Calculated properties

melt-quenched amorphous Fe-B-Ti (29 at.% B and 10 at.% Ti, balance Fe); r2SCAN (remark: a learned potential made the glass); material density: 6.738 g/cm3; ΔE_form: -0.075 eV/atom
trigonal In2Pt3Mg [P-3m1]; r2SCAN; V/N: 17 Å3/atom
cubic CdLiRb2F6 [Fm-3m], K(Li) center, substituted fraction x = 1/4; r2SCAN+D4; substitution energy E_sub: 1.5 eV
Y3NTe3 [P21/c]; HSE06; calculated band gap Eg: 1.8 eV
Ba2YGaS5 [P-1], electrons; r2SCAN+SOC; Seebeck coefficient at room temperature and a carrier concentration of 1e+18 cm⁻³: -440 uV/K; Seebeck coefficient at room temperature and a carrier concentration of 1e+19 cm⁻³: -246 uV/K; Seebeck coefficient at room temperature and a carrier concentration of 1e+20 cm⁻³: -88 uV/K; Seebeck coefficient at room temperature and a carrier concentration of 1e+21 cm⁻³: -17 uV/K
hexagonal AlNi2Si [P63/mmc], slab: large; r2SCAN (remark: −0.69 eV on another face); r²SCAN adsorption energy of H: -0.45 eV
tetragonal Al4Ru3Co [I4/mmm]; r2SCAN; principal component of the electric field gradient at the aluminum site: -0.44 ×10²¹ V/m²; asymmetry parameter η of the Al EFG tensor: 0.98; unsigned quadrupole coupling constant (QCC) of Al: 1.55 MHz; Al NQR frequency ν_NQR (highest line): 0.413 MHz
monoclinic Zr3ScN5 [Cm]; r2SCAN; D_calc: 5.37 g/cm3; E_coh per atom: 6.84 eV/atom
rhombohedral ordered BaTe0.5Se0.5 [R-3m]; r2SCAN+rVV10; G: 21 GPa; E: 52 GPa
orthorhombic SnCu2SeS2 [Cmc21]; HSE06+SOC; maximum hole effective mass over all directions: 2.0 m0; m*_DOS,h: 0.95 m0; effective DOS Nv (T = 300 K): 2.3e+19 cm⁻³
orthorhombic IrRu2 [Cmcm]; r2SCAN; unscreened intraband plasma energy: 7.97 eV; lowest bare plasma energy over all polarisations: 6.89 eV; lowest plasmon energy: 10.10 eV; solar absorptance αs (opaque): 28 %; luminous transmittance of a 10 nm thick film: 6 %; width of the photon-energy range with hyperbolic dispersion: 0.00 eV
tetragonal Rb2AsCl5 [I4mm]; r2SCAN (remark: doubtful); reciprocal of the direction-averaged inverse hole effective mass: 2.259 m0
orthorhombic CoYSi [Pnma]; r2SCAN; V/N: 17 Å3/atom
monoclinic TiO4C [P21/c]; r2SCAN+rVV10; D_calc: 3.20 g/cm3; E_coh per atom: 6.35 eV/atom
orthorhombic Sn2RuLa5 [Pbam]; r2SCAN; stiffness coefficient c44: 34.1 GPa; stiffness coefficient c55: 19.9 GPa; stiffness coefficient c66: 24.7 GPa
monoclinic NiCo2 [C2/m]; r2SCAN; V/N: 11 Å3/atom